{"formula": "Al3Ru2", "sg": "No. 139", "xc": "r2SCAN", "unit cell volume (Z = 2) [Å³]": 135.4}
{"formula": "Pd2TeSeI4", "sg": "No. 6", "xc": "rev-vdW-DF2", "unit cell volume (8 atoms) [Å³]": 236.2, "volume per atom [Å³]": 29.53}
{"formula": "As2S5", "sg": "No. 43", "xc": "r2SCAN", "unit cell volume (Z = 8) [Å³]": 1693}
{"formula": "AgReHf2", "sg": "No. 123", "xc": "r2SCAN", "unit cell volume [Å³]": 74.36, "number of formula units Z": 1}
{"formula": "NiCo2Mn3P6O24", "sg": "No. 1", "xc": "r2SCAN+U", "unit cell volume (Z = 1) [Å³]": 414.0}
{"formula": "CsGdO2", "sg": "P63/mmc", "xc": "PBE", "unit cell volume (8 atoms) [Å³]": 155.5}
{"formula": "GaCd2AgSe4", "sg": "No. 121", "xc": "HSE06", "unit cell volume (16 atoms) [Å³]": 432.9, "volume per atom [Å³]": 27.05}
{"formula": "Ga8Se5S3", "sg": "No. 156", "xc": "MACE-MPA-0+D3(BJ) (machine-learned potential)", "unit cell volume [Å³]": 379.3, "number of atoms in the cell": 16}
{"formula": "ScNbPt2", "sg": "Amm2", "xc": "PBEsol", "unit cell volume (8 atoms) [Å³]": 134.7}
{"formula": "Al2GaSb2As", "sg": "No. 8", "xc": "PBEsol", "unit cell volume [Å³]": 644.1, "number of atoms in the cell": 24}
{"formula": "MoMnPAs", "sg": "No. 156", "xc": "MACE-MPA-0 (machine-learned potential)", "remark": "not the ground state", "unit cell volume (Z = 1) [Å³]": 56.83, "volume per atom [Å³]": 14.21}
{"formula": "LuAlO3", "sg": "C2/m", "xc": "WC", "unit cell volume [Å³]": 226.4, "number of atoms in the cell": 20, "volume per atom [Å³]": 11.32}